* B4AlSb3As2 (space group Imm2), uniaxial [001] strain of +1.5%: r2SCAN meta-GGA min. optical phonon freq. at Γ (imag. as negative) 61.14 cm⁻¹